DFT results

Zn₄MgTe₅ [#119] by LDA => volume of the conventional unit cell 562.9 Å³, number of formula units Z 2, volume per atom 28.14 Å³
MoWNb [#42] by PET-OMat-S (machine-learned potential) => unit cell volume (12 atoms) 199.9 Å³